Calculated properties

TiPd6Pt (space group P4/mmm); DFT-r2SCAN; interband imaginary permittivity ε″ at 3 eV 16; interband imaginary permittivity ε″ at 5 eV 5.1
TaNb2Zn (space group P4mm); DFT-r2SCAN; interband imaginary permittivity ε″ at 0.5 eV 53; interband imaginary permittivity ε″ at 0.75 eV 43; interband imaginary permittivity ε″ at 1 eV 46; interband imaginary permittivity ε″ at 1.25 eV 43; interband imaginary permittivity ε″ at 1.5 eV 37; interband imaginary permittivity ε″ at 2 eV 26
VCoAs (space group F-43m); DFT-r2SCAN; interband imaginary permittivity ε″ at 0.5 eV 40; interband imaginary permittivity ε″ at 0.75 eV 16; interband imaginary permittivity ε″ at 1 eV 9.7; interband imaginary permittivity ε″ at 1.25 eV 8.2; interband imaginary permittivity ε″ at 1.5 eV 7.8; interband imaginary permittivity ε″ at 2 eV 15
ScZr2Al (space group I4/mmm); DFT-r2SCAN; interband imaginary permittivity ε″ at 0.5 eV 48; interband imaginary permittivity ε″ at 0.75 eV 40; interband imaginary permittivity ε″ at 1 eV 38; interband imaginary permittivity ε″ at 1.25 eV 37; interband imaginary permittivity ε″ at 1.5 eV 28; interband imaginary permittivity ε″ at 2 eV 25
BaRhSn (space group P21/c); DFT-r2SCAN; interband imaginary permittivity ε″ at 0.5 eV 46; interband imaginary permittivity ε″ at 0.75 eV 31; interband imaginary permittivity ε″ at 1 eV 19; interband imaginary permittivity ε″ at 1.25 eV 16; interband imaginary permittivity ε″ at 1.5 eV 18; interband imaginary permittivity ε″ at 2 eV 12
δ-plutonium; DFT-r2SCAN; interband imaginary permittivity ε″ at 3 eV 23; interband imaginary permittivity ε″ at 5 eV 9.2
LuFe2 (space group P6_3/mmc); DFT-r2SCAN; interband imaginary permittivity ε″ at 3 eV 13; interband imaginary permittivity ε″ at 5 eV 5.9
TmFe2Si2 (space group I4/mmm); DFT-r2SCAN; interband imaginary permittivity ε″ at 3 eV 11; interband imaginary permittivity ε″ at 5 eV 8.2
Y2MgCu2 (space group Immm); DFT-r2SCAN; interband imaginary permittivity ε″ at 3 eV 5.0; interband imaginary permittivity ε″ at 5 eV 4.2
MoMnSb (space group F-43m); DFT-r2SCAN; interband imaginary permittivity ε″ at 3 eV 17; interband imaginary permittivity ε″ at 5 eV 11
Ag3Br2Cl2 (space group P-1); r2SCAN+rVV10; interband imaginary permittivity ε″ at 3 eV 0.21; interband imaginary permittivity ε″ at 5 eV 2.0
Y5CuSe4 (space group C2/m); DFT-r2SCAN; interband imaginary permittivity ε″ at 0.5 eV 50; interband imaginary permittivity ε″ at 0.75 eV 39; interband imaginary permittivity ε″ at 1 eV 28; interband imaginary permittivity ε″ at 1.25 eV 18; interband imaginary permittivity ε″ at 1.5 eV 11; interband imaginary permittivity ε″ at 2 eV 7.0
LaMgPd2P2 (space group P-3m1); DFT-r2SCAN; interband imaginary permittivity ε″ at 3 eV 9.5; interband imaginary permittivity ε″ at 5 eV 8.2
Mg3In2 (space group R-3m); DFT-r2SCAN; interband imaginary permittivity ε″ at 3 eV 5.0; interband imaginary permittivity ε″ at 5 eV 1.1
La12Ni6Te (space group Im-3); DFT-r2SCAN; interband imaginary permittivity ε″ at 3 eV 12; interband imaginary permittivity ε″ at 5 eV 5.4
Ca2ZrIr4Ge3 (space group P-4m2); DFT-r2SCAN; interband imaginary permittivity ε″ at 0.5 eV 38; interband imaginary permittivity ε″ at 0.75 eV 26; interband imaginary permittivity ε″ at 1 eV 18; interband imaginary permittivity ε″ at 1.25 eV 19; interband imaginary permittivity ε″ at 1.5 eV 21; interband imaginary permittivity ε″ at 2 eV 16